Computed values

PtCoCu2 in R3m by SevenNet-l3i5 (machine-learned potential) → cell volume V (hexagonal axes, Z = 3) 152.7 Å³
TmNiGa in Pnma by DFT (r2SCAN) → cell volume V (Z = 4) 204.5 Å³
Tb2ZnSb4 in P-4m2 by r²SCAN+rVV10 → cell volume V (Z = 1) 181.9 Å³
BaZrV2O8 in No. 164 by DFT (r2SCAN) → cell volume V (12 atoms) 200.5 Å³
Fe2Ni in Immm by DFT (r2SCAN) → cell volume V (Z = 2) 69.30 Å³
keatite (SiO2) in P43212 by MACE-MPA-0+D3(BJ) (machine-learned potential) (remark: doubtful: it relaxed to a cell whose proportions differ from the given one's by over 8%) → cell volume V 485.0 Å³, number of formula units Z 12, volume per atom 13.47 Å³
La2CSe in No. 166 by DFT (r2SCAN) → cell volume V (hexagonal axes, 12 atoms) 298.6 Å³
La3Ru8B6 in Fmmm by DFT (PBEsol) → cell volume V 933.0 Å³, number of formula units Z 4